First-principles data

When Ca6MnN5 (P6_3/mcm, no. 193) is calculated with r²SCAN, the first moment of the normalized calcium partial phonon density of states is 211 cm⁻¹, the first moment of the normalized manganese partial phonon density of states is 310 cm⁻¹ and the first moment of the normalized nitrogen partial phonon density of states is 396 cm⁻¹.
When K2Ag2SiS4 (Fddd, no. 70) is calculated with r²SCAN, the me* is 0.35 m_e.
We ran r²SCAN on SrCu3Zr4O12 (Im-3, no. 204) and found that its shear modulus of elasticity is 95.5 GPa, its modulus of elasticity is 247 GPa, its lateral contraction ratio ν is 0.29, its mass per unit volume is 5.84 g/cc, its bulk modulus is 201 GPa and its elastic anisotropy (universal index) is 0.16.
When Sr3PBr3 (I4_132, no. 214) is calculated with r2SCAN+rVV10 (remark: without LO-TO splitting), the top zone-centre optical mode is 257 cm⁻¹.
When AgSc(SeO3)2 (Pnma, no. 62) is calculated with r²SCAN, the Se–O nearest-neighbor distance is 1.69 Å, the Sc–O nearest-neighbor distance is 2.06 Å and the Ag–O nearest-neighbor distance is 2.56 Å.
When Cs2OsCl5Br(100) (I4mm, no. 107) (film thickness 14.6 Å) is calculated with GGA-PBEsol, the D(E) averaged from about 0.2 eV below to about 0.2 eV above EF is 0.732 states/eV per atom, the electron spin polarization in an energy window around EF is -99.98 % and the largest local magnetic moment (spin contribution) is 1.258 μ_B.
We ran r²SCAN on Mg6GeO8 (Fm-3m, no. 225) and found that its max. polar LO freq. is 721 cm⁻¹.
When C18H38N4O8 (P-1, no. 2) is calculated with r2SCAN+rVV10, the calculated minimum direct band gap is 5.50 eV.
We ran r²SCAN on TiMn3Co4 (Im-3m, no. 229) and found that its ħω_p is 4.18 eV, its root mean square (RMS) electron velocity on the Fermi surface is 4.05 ×10⁵ m/s, its figure of merit ρ0λ is 12.5 ×10⁻¹⁶ Ω m² and its spin polarisation of the current is 78 %.
When CsNiCuH6 (P312, no. 149) is calculated with r²SCAN, the E_above_hull is 39 meV/atom, the E_coh is 2.69 eV/atom and the mass per unit volume is 3.98 g/cc.
When Tl2UTe3O12 (R-3m, no. 166) is calculated with r²SCAN, the number of electrons in occupied 2p states per O atom is 4.8 and the oxygen 2p band centre (filled states only, Fermi level at zero) is -4.65 eV.
We ran r²SCAN on Ta on Zr's site next to interstitial H in monoclinic ZrO2 (P21/c) and found that its (2+/0) charge transition level above the VBM is 2.95 eV and its (0/−) charge transition level above the VBM is 4.18 eV.
We ran r²SCAN on ZrSiSb2 (Pm, no. 6) and found that its Si–Sb nearest-neighbor distance is 2.60 Å and its Zr–Si nearest-neighbor distance is 2.80 Å.
When Bi4Ti3O12 (bismuth titanate) (I4/mmm, no. 139) is calculated with r²SCAN, the ΔEf is -2.23 eV/atom.
We ran r²SCAN on MgPtAuZn (I-4m2, no. 119) and found that its R(450 nm) is 54 %, its R(550 nm) is 55 %, its R(633 nm) is 68 % and its R(650 nm) is 69 %.
We ran r2SCAN with HSE06 band edges on ZrCr2 on GaAs(110) (remark: this method failed its lab check) and found that its n-type Schottky barrier height is 0.39 eV and its p-type Schottky barrier height is 0.84 eV.
When CeS (Fm-3m) is measured, the formation enthalpy is -459.4 kJ/mol, or -2.381 eV/atom (298 K). We ran optB88-vdW on rocksalt cerium monosulfide and found that its ΔEf is -2.17 eV/atom.
When Ba3Sc2Bi4 (C2/m) is calculated with GGA-PBEsol, the ΔEf is -0.81 eV/atom.
When V4Ru5Ga (P4/mmm, no. 123) is calculated with r²SCAN, the Curie point Tc is 248 K, the T_MFA is 314 K, the θCW is 308 K and the magnon energy bandwidth is 457 meV.
When La3ZrAl8 (R3m, no. 160) is calculated with r²SCAN (remark: metallic, and in good metals electrons carry most of the heat), the ratio of bulk to shear moduli (K/G) is 1.50, the longitudinal wave speed cL is 5.62 km/s, the transverse elastic wave velocity vt is 3.33 km/s, the average speed of sound is 3.69 km/s, the characteristic Debye temperature Θ is 397 K and the κL,min is 0.89 W/m·K.
We ran GGA-PBEsol on In2Al4P3As3 (P3m1) and found that its ΔEf is -0.38 eV/atom.
We ran HSE06 + spin-orbit coupling on Cu2Ga2Te3Se (C2) and found that its intrinsic electrical conductivity divided by the relaxation time at 600 K is 2.9e-05 ×10¹⁸ per Ω m s and its intrinsic electrical conductivity divided by the relaxation time at 900 K is 0.0028 ×10¹⁸ per Ω m s.
When BeZn5O6 (P31m, no. 157) is calculated with GGA-PBEsol (remark: doubtful), the total (electronic + ionic) dielectric constant is 9.6.
When Ba2LaNbO6 (C2/m) (+2% uniaxial strain along [100], other dimensions held) is calculated with PET-MAD-S 1.6 (machine-learned potential) (remark: without LO-TO splitting), the top zone-centre optical mode is 731 cm⁻¹.
When C28H20Cl6N4 (P-1, no. 2) is calculated with r2SCAN+rVV10, the mean net atomic charge of C from Bader analysis is 0.17 e, the mean net atomic charge of H from Bader analysis is 0.08 e, the mean net atomic charge of N from Bader analysis is -1.29 e and the mean net atomic charge of Cl from Bader analysis is -0.20 e.
We ran r²SCAN on HfTiVTa2C5 (Pm, no. 6) and found that its mean nearest-neighbour (NN) distance of titanium for a coordination number of 6 is 2.219 Å and its mean nearest-neighbour (NN) distance of hafnium for a coordination number of 6 is 2.247 Å.
We ran r²SCAN on WRu4Ga3 (Im-3m) and found that its net magnetization is 0.00 Bohr magnetons per atom.
We ran r2SCAN+rVV10 with HSE06 band edges on Sm on W's site in W2MoSe2S4 (P-6m2) (in the growth that favours it most) (remark: further charges may be stable) and found that its formation energy in the +1 charge state with the Fermi level at the valence band maximum is 5.12 eV, its formation energy in the 0 charge state with the Fermi level at the valence band maximum is 4.72 eV and its formation energy in the -1 charge state with the Fermi level at the valence band maximum is 5.00 eV.
When Al4SnGeTe2 (I-4) (+1.2% uniaxial strain along [110]) is calculated with r²SCAN, the average volume per atom is 28.7 Å³/atom.
When free holes in WN2 (tungsten dinitride) (Fd-3m, no. 227) is calculated with HSE06 + spin-orbit coupling, the maximum power factor divided by relaxation time at 300 K is 40 ×10¹⁰ W/(m K² s), the maximum power factor divided by relaxation time at 600 K is 69 ×10¹⁰ W/(m K² s) and the maximum power factor divided by relaxation time at 900 K is 87 ×10¹⁰ W/(m K² s).
When CuSbOS (Pbcm, no. 57) is calculated with r²SCAN, the mean net atomic charge of Cu from Bader analysis is 0.43 e, the mean net atomic charge of Sb from Bader analysis is 1.78 e, the mean net atomic charge of O from Bader analysis is -1.29 e and the mean net atomic charge of S from Bader analysis is -0.92 e.
When C18H8O2S2 (P2_1/c, no. 14) is calculated with r2SCAN+rVV10, the C–H nearest-neighbor distance is 1.08 Å, the C–O nearest-neighbor distance is 1.23 Å, the smallest carbon–carbon separation d_min is 1.37 Å and the C–S nearest-neighbor distance is 1.69 Å.